Calculations on a monoclinic IrSiTe(1 0 0) slab (P2₁/c, no. 14) (outermost layer Te, subsurface Ir, from the bulk band edges) with r2SCAN meta-GGA yield a conduction band minimum below the vacuum level of 4.2 eV. With r2SCAN meta-GGA, we obtain for a monoclinic KPO₃NH₃(0 0 1) slab (P2₁/c, no. 14) (outermost layer K, subsurface O, from the bulk band edges) a conduction band minimum below the vacuum level of 0.2 eV. With rVV10, we obtain for a sheet of monoclinic Zr₃S₂Se₃Te (Cm, no. 8) (number of layers: 1) a conduction band minimum below the vacuum level of 5.2 eV. Calculations on a triclinic NaMo₆Cl₁₃(0 1 -1) slab (P-1, no. 2) (outermost layer Na (out of NaCl), subsurface Cl (out of NaCl) and Cl, from the bulk band edges) with HSE06 hybrid DFT yield a conduction band minimum below the vacuum level of 3.3 eV. Calculations on a tetragonal MnCrGeO₆(1 0 1) slab (P4₂nm, no. 102) (outermost layer O, subsurface Cr, O, O and Mn, from the bulk band edges) with r2SCAN+U yield a conduction band minimum below the vacuum level of 6.9 eV. Calculations on a trigonal ordered Rb₀.₅K₁.₅NaAs(11-20) slab (P3m1, no. 156) (t_film = 13.3 Å) with HISS yield a conduction band minimum below the vacuum level of 2.4 eV. Calculations on a sheet of monoclinic AuI (C2/m, no. 12) (number of layers: 1) with r2SCAN+D3(BJ) yield a conduction band minimum below the vacuum level of 2.9 eV. With r2SCAN+rVV10, we obtain for a monoclinic ordered CuIn₀.₅Ga₀.₅TeSe(2 0 -1) slab (C2, no. 5) (outermost layer Te, subsurface CuGa, from the bulk band edges) a conduction band minimum below the vacuum level of 4.5 eV. With HSE06 hybrid DFT, we obtain for an orthorhombic Mn₂SnS₄(2 0 1) slab (Cmmm, no. 65) (outermost layer Mn₂SnS₄, subsurface Mn₂SnS₄, from the bulk band edges) a conduction band minimum below the vacuum level of 4.7 eV. With HSE06 hybrid DFT, we obtain for a stillwellite-type PbBPO₅(10-10) slab (outermost layer O, subsurface O and PbP, from the bulk band edges) a conduction band minimum below the vacuum level of 3.0 eV. With r2SCAN meta-GGA, we obtain for a monoclinic Ca₃SiN₃F(0 0 1) slab (C2/c, no. 15) (outermost layer CaF, subsurface N, from the bulk band edges) (remark: The ionisation energy lies outside the usual range, so it may be wrong) a conduction band minimum below the vacuum level of -1.4 eV. With HSE06 hybrid DFT, we obtain for the (001) surface of Cs2TlBr5 (Pnma) (ending in CsBr3 over Tl, from the bulk band edges) a conduction band minimum below the vacuum level of 4.6 eV.